In$_4$P$_2$AsSb in P-4m2, at 6 GPa by GFN1-xTB (tight binding) => mean atomic volume 26 Å³/atom
MgGeN$_2$ in R-3m by DFT-PBE => wavenumber of the lowest-lying optical phonon at the Brillouin zone centre (negative if imaginary) 202.8 cm-1